Calculated properties

* C8H15B9O2Ru (P21): r2SCAN+SOC spin-orbit-induced spin splitting in the valence band 29 meV, linear spin-splitting coefficient for holes 0.19 eV Å, conduction-electron spin splitting 0.00 meV
* Hf4MoPd (P4/mmm): r2SCAN ε″ (interband, 3 eV) 16, ε″ (interband, 5 eV) 11
* SrMg2Zn2 (I4/mmm): r2SCAN G 18.5 GPa, Young modulus 48.1 GPa, ν 0.30, D_calc 3.70 g/cm3, inverse volume compressibility 40.0 GPa, Ranganathan–Ostoja-Starzewski anisotropy index 3.1
* InHfPSe6 (P-1): r2SCAN+rVV10 D_calc 5.83 g/cm3, E_compound − E_competing phases 80 meV per atom, cohesive energy per atom 3.91 eV atom⁻¹